First-principles data

DFT (r2SCAN) gives Na2Zr6O6N3 (P-31m, No. 162) a cell volume V (Z = 1) of 220.7 Å³.
DFT (r2SCAN) gives AgCNTe (Pnnm, No. 58) a unit-cell volume of 412.1 Å³ and a number of atoms in the cell of 16.
DFT (r2SCAN) gives Y4Te3SeF4 (Cm) a unit cell volume of 567.7 Å³, a number of formula units Z of 2 and a volume per atom of 23.65 Å³.
DFT (r2SCAN) predicts that PtInSi2 (P21/m) has a volume of the conventional unit cell (Z = 20) of 1520 Å³.
DFT (PBE) gives B1 PbSe a volume of the conventional unit cell of 239.4 Å³ and a number of formula units Z of 4.
r2SCAN+rVV10 predicts that LiAg3TiSe4 (P-43m, No. 215) has a unit-cell volume of 224.5 Å³ and a number of formula units Z of 1.
SevenNet-0 (machine-learned potential) predicts that Li2CuAs (Fm-3m) has a cell volume V (16 atoms) of 221.2 Å³.
DFT (PBEsol) gives BaAl4 (I4/mmm, No. 139) a cell volume V of 230.6 Å³ and a number of formula units Z of 2.